Calculated properties

With r2SCAN+U, we obtain for tetragonal Cl6 Cu1 Li1 Mn1 [P4_2nm] a unit cell volume of 393.5 Å³ and a number of atoms in the cell of 18.
Calculations on orthorhombic Mn3 Nb2 Ru3 [Cmmm] with PBEsol yield a unit cell volume of 221.4 Å³, a number of atoms in the cell of 16 and a volume per atom of 13.84 Å³.
With SevenNet-0 (machine-learned potential), we obtain for D03 Fe3Al a cell volume V of 189.3 Å³ and a number of atoms in the cell of 16.
With LDA, we obtain for Li2AgSn [F-43m] a volume of the conventional unit cell (Z = 4) of 261.5 Å³.
Calculations on SnSiGe2 [P-4m2] with GFN1-xTB (tight binding) yield a unit cell volume of 101.0 Å³ and a number of atoms in the cell of 4.
With PBEsol, we obtain for rhombohedral In1 Ni2 O6 Sb1 [R3] a cell volume (hexagonal axes) of 327.9 Å³ and a number of formula units Z of 3.
Calculations on CaPtAl [P-62m] with r2SCAN yield a unit cell volume (9 atoms) of 177.1 Å³.
Calculations on orthorhombic Sc1 Y2 [Cmcm] with r2SCAN yield a unit cell volume (12 atoms) of 365.0 Å³ and a volume per atom of 30.41 Å³.
Calculations on anatase-type ZrO2 with PBE yield a cell volume V of 175.6 Å³, a number of atoms in the cell of 12 and a volume per atom of 14.63 Å³.
Calculations on tetragonal Ca1 Co2 Ga2 [I4/mmm] with PBEsol yield a unit-cell volume (Z = 2) of 160.8 Å³.
With HSE06, we obtain for TiPt3Cu2 [Cmmm] a cell volume (12 atoms) of 167.9 Å³ and a volume per atom of 13.99 Å³.
Calculations on CsHgBrICl [P21/m] with GAM yield a volume of the conventional unit cell (10 atoms) of 469.1 Å³ and a volume per atom of 46.91 Å³.
Calculations on rhombohedral S3 Sb1 Tl3 [R3m] with WC yield a unit cell volume (hexagonal axes) of 556.3 Å³, a number of atoms in the cell of 21 and a volume per atom of 26.49 Å³.
With revPBE, we obtain for Sn2SSe [Imma] a cell volume V of 864.7 Å³ and a number of formula units Z of 8.
With PBEsol, we obtain for Sb2Te2SeS [P-1] a volume of the unit cell of 343.6 Å³, a number of atoms in the cell of 12 and a volume per atom of 28.63 Å³.
With r2SCAN, we obtain for monoclinic Ag2 Pd6 Sn1 [C2/m] a cell volume (Z = 2) of 287.8 Å³ and a volume per atom of 15.99 Å³.
Calculations on rhombohedral Mg5 Se1 Te4 [R3m] with MACE-MPA-0 (machine-learned potential) yield a unit cell volume (hexagonal axes) of 981.9 Å³ and a number of formula units Z of 3.
With r2SCAN, we obtain for InGa5Al4P6Sb4 [C2] a unit cell volume (40 atoms) of 965.5 Å³.
With PBEsol, we obtain for trigonal Cu1 La1 Pt2 Si2 [P-3m1] a cell volume (Z = 1) of 104.2 Å³.
With r2SCAN+U+rVV10, we obtain for Cu2GeF8 [C2/m] a cell volume of 253.7 Å³ and a number of formula units Z of 2.
With PBEsol, we obtain for monoclinic Cd2 Cs1 Na2 O4 Rb1 [Cm] a unit cell volume of 376.4 Å³ and a number of formula units Z of 2.
Calculations on monoclinic Bi8 Rh5 [C2/m] with r2SCAN+rVV10 yield a unit cell volume (26 atoms) of 622.4 Å³ and a volume per atom of 23.94 Å³.
Calculations on tetragonal Ta2 W1 [P4/mmm] with PBE yield a unit cell volume of 104.8 Å³, a number of atoms in the cell of 6 and a volume per atom of 17.47 Å³.
Calculations on triclinic Ga2 Mn1 [P-1] with r2SCAN yield a volume of the conventional unit cell of 90.66 Å³ and a number of atoms in the cell of 6.